Calculated properties

* ordered Rb₁.₅Na₀.₅AgSb [Pm]: r²SCAN+rVV10 average Bader charge of Rb 0.72 e, average Bader charge of Na 0.81 e, average Bader charge of Ag -0.33 e, average Bader charge of Sb -1.15 e
* La₂AsTe [R3̄m]: r²SCAN+rVV10 imaginary dielectric function ε2 (interband only) at 3 eV 5.7, imaginary dielectric function ε2 (interband only) at 5 eV 8.6